Computed values

Task: estimate the r2SCAN result for Ag2Ru2O7 [C2/m, #12].
Answer: maximum sphere-projected spin moment 0.57 Bohr magnetons

Q: What does r2SCAN give for Sc5Ga2Sb2 [Cmce, #64]?
A: The avg. Bader vol. (Sc) is 12.6 Å³, the avg. Bader vol. (Ga) is 29.6 Å³ and the avg. Bader vol. (Sb) is 38.8 Å³.

Task: estimate the r2SCAN result for Y5HfN6 [C2/m, #12].
Answer: DOS within ~0.4 eV of E_F 0.121 states/eV per atom

Q: What does HSE06 give for BaAgMnAlS4 [I-4] (elements: metals)?
A: The minimum swap energy ΔE_swap over pairs of unlike atoms is 0.33 eV.

Task: estimate the HSE06 result for CaAlF5 [Immm, #71].
Answer: calculated band-gap energy 9.46 eV

Q: What does r2SCAN+rVV10 with HSE06 band edges give for Fm-3m Pt(100) on C2221 BaNb2O6(021) (remark: this method failed a lab check: a barrier's change between two metals on one substrate)?
A: The barrier height Φ_Bn is 0.86 eV and the barrier height Φ_Bp is 3.48 eV.

Q: What does r2SCAN give for Zr5S2 [C2/c, #15]?
A: The ρ × λ (worst axis) is 47.7 ×10⁻¹⁶ Ω m².

Task: estimate the r2SCAN+rVV10 result for a film of RbTbSe2(10-11) [R-3m] on Si(100) [Fd-3m].
Answer: work of separation 0.901 J/m², minimum atom–atom distance between film and substrate 2.30 Å and interface dipole -1.87 eV

Q: What does r2SCAN give for YbAu2In [Fm-3m]?
A: The single-crystal elastic constant C11 is 103 GPa, the single-crystal elastic constant C12 is 76.2 GPa and the single-crystal elastic constant C44 is 26.3 GPa.

Q: What does r2SCAN give for SrMo2SiGeC [P4mm, #99]?
A: The D_calc is 6.432 g/cm3, the ⟨d_NN⟩ is 2.373 Å, the average distance between Si and its 5 nearest neighbours is 2.575 Å and the average distance between Ge and its 5 nearest neighbours is 2.656 Å.

Q: What does r2SCAN+rVV10 give for Ga3HfCl7 [Cm, #8]?
A: The calculated lowest direct bandgap is 2.97 eV and the calculated energy gap including spin-orbit interaction is 2.86 eV.

Q: What does r2SCAN give for La5Pd5Pt2 [C2/m, #12]?
A: The ⟨q_Bader⟩(La) is 1.51 e, the ⟨q_Bader⟩(Pd) is -1.01 e and the ⟨q_Bader⟩(Pt) is -1.25 e.